Computed values

Within DFT-r2SCAN, bismuth cobalt manganese oxide (Bi4Co3MnO12) [P4mm] is found to have a calculated band gap of 0.00 eV.

Within DFT-HSE06, I-Cu2MoS4 is found to have a calculated least direct gap of 2.25 eV.